First-principles data

ZrTi2Ga4 (space group I4/mmm) was studied in r²SCAN, where its absolute value of eQV_zz/h at the titanium nucleus equals 22.7 MHz, its frequency of the uppermost Ti NQR line equals 4.87 MHz, its electric field gradient (EFG) V$_{zz}$ at gallium nuclei equals -6.09 ×10²¹ V/m², its asymmetry parameter of the electric field gradient at Ga equals 0.61, its absolute value of eQV_zz/h at the gallium nucleus equals 25.2 MHz and its frequency of the uppermost Ga NQR line equals 13.3 MHz. NpBrClF (space group R3m, No. 160) was studied in r2SCAN+rVV10, where its absolute value of eQV_zz/h at the chlorine nucleus equals 0.055 MHz, its frequency of the uppermost Cl NQR line equals 0.028 MHz, its electric field gradient (EFG) V$_{zz}$ at fluorine nuclei equals -5.47 ×10²¹ V/m² and its asymmetry parameter of the electric field gradient at F equals 0.00. ZnTi$_4$Zr (space group P4/mmm, No. 123) was studied in r²SCAN, where its absolute value of eQV_zz/h at the zinc nucleus equals 5.09 MHz and its frequency of the uppermost Zn NQR line equals 1.53 MHz. LiPd2AgH2 (space group Cmmm) was studied in r²SCAN, where its absolute value of eQV_zz/h at the hydrogen nucleus equals 0.0095 MHz and its frequency of the uppermost H NQR line equals 0.0071 MHz. AlFe$_5$Ti$_2$B$_2$ (space group P4/mbm, No. 127) was studied in r²SCAN, where its absolute value of eQV_zz/h at the aluminum nucleus equals 0.213 MHz, its frequency of the uppermost Al NQR line equals 0.064 MHz, its electric field gradient (EFG) V$_{zz}$ at boron nuclei equals -0.32 ×10²¹ V/m², its asymmetry parameter of the electric field gradient at B equals 0.54, its absolute value of eQV_zz/h at the boron nucleus equals 0.310 MHz and its frequency of the uppermost B NQR line equals 0.162 MHz. Within r²SCAN, Pt$_2$EuNaP$_2$ (space group P6$_3$/mmc, No. 194) is found to have an absolute value of eQV_zz/h at the europium nucleus of 54.3 MHz and a frequency of the uppermost Eu NQR line of 16.3 MHz. ZnCeAsO (space group P4/nmm, No. 129) was studied in r²SCAN, where its absolute value of eQV_zz/h at the arsenic nucleus equals 1.79 MHz, its frequency of the uppermost As NQR line equals 0.963 MHz, its electric field gradient (EFG) V$_{zz}$ at oxygen nuclei equals 0.43 ×10²¹ V/m², its asymmetry parameter of the electric field gradient at O equals 0.86, its absolute value of eQV_zz/h at the oxygen nucleus equals 0.266 MHz and its frequency of the uppermost O NQR line equals 0.072 MHz. strontium magnesium tetrafluoride (SrMgF$_4$) (space group I4$_1$/a, No. 88) was studied in r²SCAN, where its absolute value of eQV_zz/h at the magnesium nucleus equals 4.66 MHz, its frequency of the uppermost Mg NQR line equals 1.40 MHz, its electric field gradient (EFG) V$_{zz}$ at fluorine nuclei equals 2.72 ×10²¹ V/m² and its asymmetry parameter of the electric field gradient at F equals 0.32.